compound, space group, method, result
MgPd6Pt2, P42/mnm, r2SCAN meta-GGA, resistivity times mean free path along worst axis 10.6 ×10⁻¹⁶ Ω m²
Hf5VFe4, P4/mmm, r2SCAN meta-GGA, resistivity times mean free path along worst axis 75.6 ×10⁻¹⁶ Ω m²; spin polarisation of current 5 %